DFT results

Within DFT-r2SCAN, BaPtGe (barium platinum germanide) (space group No. 198) is found to have a cell volume of 313.2 Å³ and a number of atoms in the cell of 12. Within DFT-PBEsol, PtTi2 (space group Fm-3m) is found to have a unit cell volume (12 atoms) of 220.7 Å³ and a volume per atom of 18.39 Å³.